Simulation summary

## CaAuIn2 (space group No. 63)
PBEsol with spin–orbit coupling results
λ_ep: 0.26
partial λ of the lowest three phonon branches relative to λ_tot: 31 %
superconducting critical temperature T_c: 0.00 K
anisotropic superconducting transition temperature: 0.00 K
renormalized Sommerfeld coefficient γ_0(1 + λ_ep): 3.7 mJ/(K² mol of formula units)
total density of states at E_F (spin up + spin down): 0.31 per eV per atom

## CsCl-type YAu
DFT (r2SCAN) results
λ_ep: 0.60
partial λ of the lowest three phonon branches relative to λ_tot: 78 %
superconducting critical temperature T_c: 0.90 K
anisotropic superconducting transition temperature: 1.1 K
critical temperature T_c estimated with McMillan's equation: 1.0 K
critical temperature T_c estimated with the Allen–Dynes equation: 1.1 K

## Fe4Ge (space group No. 87)
DFT-PBEsol results
spin-resolved e-ph coupling parameter λ (minority spin): 0.31
spin-resolved λ_tr for the minority channel: 0.31

## LaRu2B2 (space group Fddd)
DFT (r2SCAN) results
λ_ep: 0.40
partial λ of the lowest three phonon branches relative to λ_tot: 21 %
superconducting critical temperature T_c: 0.31 K
anisotropic superconducting transition temperature: 0.41 K
critical temperature T_c estimated with McMillan's equation: 0.40 K
critical temperature T_c estimated with the Allen–Dynes equation: 0.40 K

## FePd6Cu (space group No. 123)
DFT-PBEsol results
spin-resolved e-ph coupling parameter λ (minority spin): 0.33
spin-resolved λ_tr for the minority channel: 0.36

## Y3NiPt2Zn3 (space group No. 189)
PBEsol with spin–orbit coupling results
λ_ep: 0.55
partial λ of the lowest three phonon branches relative to λ_tot: 21 %
superconducting critical temperature T_c: 1.5 K
anisotropic superconducting transition temperature: 1.6 K
critical temperature T_c estimated with McMillan's equation: 1.7 K
critical temperature T_c estimated with the Allen–Dynes equation: 1.7 K

## Hf4AlC2S (space group No. 187)
DFT (r2SCAN) results
λ_ep: 0.17
partial λ of the lowest three phonon branches relative to λ_tot: 17 %
superconducting critical temperature T_c: 0.00 K
anisotropic superconducting transition temperature: 0.00 K
renormalized Sommerfeld coefficient γ_0(1 + λ_ep): 4.1 mJ/(K² mol of formula units)
total density of states at E_F (spin up + spin down): 0.18 per eV per atom

## LuNiGe2 (space group No. 63)
DFT (r2SCAN) results
λ_ep: 0.51
partial λ of the lowest three phonon branches relative to λ_tot: 27 %
superconducting critical temperature T_c: 0.89 K
anisotropic superconducting transition temperature: 1.1 K
critical temperature T_c estimated with McMillan's equation: 1.0 K
critical temperature T_c estimated with the Allen–Dynes equation: 1.1 K